DFT results

Formula, Symmetry, Method, Remark, Magnetic moment [μB per formula unit]
Fe6CoNi2Pd3, C2/m, DFT (PBEsol), another spin order may be lower, 19.94
TaZn7Ge8As12P4, "P1, #1", HSEsol, -, 1.00
VAu2, "I4/mmm, #139", DFT (PBEsol), not the ground state, 1.64
Ti6In2C, "Fm-3m, #225", DFT (PBEsol), -, 2.06
CaBrCl, "Pnma, #62", r2SCAN+rVV10, -, 0.00
Ca3Zn2Ga3, "Cmcm, #63", DFT (r2SCAN), -, 0.00
Mg3HgO2F4, "C2/m, #12", DFT (r2SCAN), -, 0.00
Si2O3ClF, "Pmn21, #31", r2SCAN+rVV10, -, 0.00
LiFeGeO4, "Imma, #74", r2SCAN+U, -, 0.00
URh2Pd, "P4/mmm, #123", DFT (r2SCAN), -, 0.66
EuYb2P2, "P-3m1, #164", DFT (r2SCAN), -, 6.98
TaW2Co8Ni, "Pmm2, #25", DFT (PBE), another spin order may be lower, 2.37
Ni2ZrS4, "P4122, #91", r2SCAN+rVV10, -, 0.00
Ba4In8Ge15, "R3, #146", r2SCAN+rVV10, -, 0.00
Co4Ni, "I4/m, #87", r2SCAN+rVV10, -, 8.09
Mn3Ir3Co3PbSi2, "Imm2, #44", DFT (PBEsol), another spin order may be lower, 11.31
Ti4Au2SiN2, "P63/mmc, #194", DFT (r2SCAN), -, 0.00
Mn2VTe5, "P-6m2, #187", r2SCAN+rVV10, -, 6.20
RbF, P63/mmc, DFT (r2SCAN), -, 0.00
cubic BaOsO3, -, DFT (r2SCAN), -, 0.00
FeI2, "P-3m1, #164", r2SCAN+D3, D3 may have made this false; in its own antiferromagnetic order, 0.00
RbAlAs2S5, "C2, #5", r2SCAN+rVV10, -, 0.00
GdBrF, "P63mc, #186", r2SCAN+rVV10, the magnetic order is undecided, 8.00
KTi2Br6, C2/m, r2SCAN+U+rVV10, -, 3.00
Co2FeMg, "Fm-3m, #225", DFT (PBE), -, 4.81
Ag2HfTeO6, R3, DFT (r2SCAN), -, 0.00
Ni9Ga7, "Immm, #71", DFT (r2SCAN), -, 0.00
Fe2GeO4, Fd-3m, r2SCAN+U, -, 0.00
HfWV2O8, Pmmm, DFT (PBE), another spin order may be lower, 3.34
K4MnO3I2, "C2/m, #12", DFT (r2SCAN), -, 0.00
Li2BeSiS4, "Pc, #7", DFT (r2SCAN), -, 0.00
YMnNiGe2, "I-4m2, #119", GAM, -, 4.11